DFT results

When tetragonal BaMg2AgIn in I4mm is calculated with r²SCAN, the Ag–In nearest-neighbor distance is 2.87 angstrom, the Mg–Ag nearest-neighbor distance is 2.88 angstrom and the Ba–In nearest-neighbor distance is 3.66 angstrom. We ran r²SCAN on monoclinic Pt2Cu3 in C2/m and found that its Pt–Cu nearest-neighbor distance is 2.58 angstrom. We ran r²SCAN on monoclinic Mo3MnB4 in Pm and found that its closest B–B contact distance is 1.83 angstrom, its Mn–B nearest-neighbor distance is 2.27 angstrom and its Mo–B nearest-neighbor distance is 2.29 angstrom. When BaIrO2 in Cmcm is calculated with r²SCAN, the Ir–O nearest-neighbor distance is 2.03 angstrom and the Ba–O nearest-neighbor distance is 2.73 angstrom. We ran r²SCAN on tetragonal CaLa2Au in P4mm and found that its Ca–Au nearest-neighbor distance is 3.17 angstrom, its La–Au nearest-neighbor distance is 3.21 angstrom and its closest La–La contact distance is 3.74 angstrom. We ran r²SCAN on orthorhombic YZr3N4 in Cmmm and found that its Zr–N nearest-neighbor distance is 2.27 angstrom and its Y–N nearest-neighbor distance is 2.38 angstrom. When monoclinic Tl3CuMn2Cl9 in C2/m is calculated with r2SCAN+U, the Cu–Cl nearest-neighbor distance is 2.33 angstrom, the Mn–Cl nearest-neighbor distance is 2.42 angstrom and the Tl–Cl nearest-neighbor distance is 3.22 angstrom. When orthorhombic LaNpN2Te in Cmcm is calculated with r²SCAN, the Np–N nearest-neighbor distance is 2.15 angstrom, the La–N nearest-neighbor distance is 2.51 angstrom and the La–Te nearest-neighbor distance is 3.38 angstrom.